Computed values

## GdNi in Cmcm
GGA-PBE results
unit cell volume: 165.5 Å³
number of atoms in the cell: 8

## In₃GaSb₃P in R3m
GGA-PBEsol results
unit cell volume (hexagonal axes, 24 atoms): 734.0 Å³

## FeCo₇ in Fmmm
r²SCAN results
unit cell volume: 349.8 Å³
number of atoms in the cell: 32
volume per atom: 10.93 Å³

## tetragonal silver thiogallate
rVV10 results
unit cell volume (16 atoms): 357.6 Å³
volume per atom: 22.35 Å³

## CaAl₂O₄ (monocalcium aluminate) in P2₁/m
r²SCAN results
unit cell volume (Z = 2): 144.2 Å³
volume per atom: 10.30 Å³

## KAlS₂ in C2
vdW-DF3-opt2 results
unit cell volume: 465.6 Å³
number of atoms in the cell: 16

## Gd₂CrO₆ in C2/c
r²SCAN results
unit cell volume: 954.7 Å³
number of formula units Z: 8

## Lu₂AuZn in Pm
MACE-MPA-0 (machine-learned potential) results
unit cell volume: 89.50 Å³
number of atoms in the cell: 4

## Cs₂K₂BeBi₂ in R3m
r2SCAN+SOC results
unit cell volume (hexagonal axes, 21 atoms): 1015 Å³
volume per atom: 48.33 Å³

## CaFePdSi2 in I-4m2
r²SCAN results
unit cell volume (10 atoms): 162.0 Å³
volume per atom: 16.20 Å³

## Hf2AlN in R3m
PET-OMAD-S (machine-learned potential) results
unit cell volume (hexagonal axes): 185.9 Å³
number of atoms in the cell: 12

## Mg₂OsH₆ in Fm3̄m
SevenNet-0+D3(BJ) (machine-learned potential) results
unit cell volume: 288.3 Å³
number of formula units Z: 4